Calculated properties

| crystal | space group | theory | remark | result |
|---|---|---|---|---|
| Mg$_{2}$Ni$_{12}$P$_{7}$ | No. 174 | r2SCAN | - | average net Bader charge per Mg atom 1.69 e; average net Bader charge per Ni atom 0.11 e; average net Bader charge per P atom -0.67 e |
| amorphous Zr51Bi49 oxide | - | r²SCAN+rVV10 | a learned potential made the glass | isochoric specific heat capacity from harmonic phonons at 100 K 0.147 kJ/(kg K); isochoric specific heat capacity from harmonic phonons at 150 K 0.210 kJ/(kg K); isochoric specific heat capacity from harmonic phonons at 200 K 0.256 kJ/(kg K); isochoric specific heat capacity from harmonic phonons at 250 K 0.289 kJ/(kg K); isochoric specific heat capacity from harmonic phonons at room temperature 0.312 kJ/(kg K); isochoric specific heat capacity from harmonic phonons at 400 K 0.340 kJ/(kg K) |
| Cu7Zn | Fm-3m | r2SCAN | - | average Bader volume of Cu 11.7 Å^3; average Bader volume of Zn 11.5 Å^3 |
| CrS$_{8}$Sc$_{6}$ | No. 139 | r²SCAN+rVV10 | the magnetic order is undecided | net magnetization 0.26 Bohr magnetons per atom |